Sn25.9Zn11.1O63 glass was studied in r2SCAN+rVV10 (remark: a learned potential made the glass), where its harmonic phonon specific heat at 100 K equals 0.171 kJ/(kg K), its harmonic phonon specific heat at 150 K equals 0.252 kJ/(kg K), its harmonic phonon specific heat at 200 K equals 0.315 kJ/(kg K), its harmonic phonon specific heat at 250 K equals 0.362 kJ/(kg K), its harmonic phonon specific heat at 300 K equals 0.396 kJ/(kg K) and its harmonic phonon specific heat at 400 K equals 0.440 kJ/(kg K).